Computed values

* BaAu4Sn (space group F-43m): DFT (r2SCAN) cell volume 541.9 Å³, number of formula units Z 4
* BeHg4Se3Te2 (space group Imm2): DFT (r2SCAN) cell volume 582.7 Å³, number of formula units Z 2
* NiBiIn4 (space group P4/mmm): HSE12s+SOC cell volume 152.6 Å³, number of atoms in the cell 6
* Cs3BaZrSbTe3 (space group P2_1/c): DFT (r2SCAN) cell volume (Z = 4) 1824 Å³
* Sr4Ce4O11(O2) (space group P1): DFT (r2SCAN) cell volume 326.6 Å³, number of formula units Z 1, volume per atom 15.55 Å³
* LuAlO3 (space group R3c): MACE-MPA-0 (machine-learned potential) cell volume (hexagonal axes, Z = 6) 307.5 Å³
* LiNbO3 (space group R3m): DFT (PBEsol) cell volume (hexagonal axes, 15 atoms) 184.3 Å³
* Cs3InI4 (space group R3m): r2SCAN+rVV10 cell volume (hexagonal axes) 1086 Å³, number of formula units Z 3
* MnTe (space group P6_3/mmc): DFT (PBEsol) cell volume (Z = 2) 84.58 Å³
* CuSbCl4 (space group P2/m): PBEsol+D3 cell volume (6 atoms) 135.0 Å³
* Nb6MoPd (space group I4/mmm): DFT (PBEsol) cell volume 269.5 Å³, number of formula units Z 2
* CsNa2BiSe4 (space group I-42m): SCAN+rVV10 cell volume (Z = 2) 537.3 Å³, volume per atom 33.58 Å³
* FePtCo14 (space group Amm2): EAM (force field) cell volume (32 atoms) 361.4 Å³
* Ag2HgSnSe4 (space group Pmn2_1): r2SCAN+rVV10 cell volume 441.9 Å³, number of atoms in the cell 16, volume per atom 27.62 Å³
* Rb3BiBr6 (space group R-3c): DFT (PBE) cell volume (hexagonal axes, Z = 6) 2608 Å³
* Ru3Rh3Al2 (space group Pmmm): DFT (LDA) cell volume 106.1 Å³, number of formula units Z 1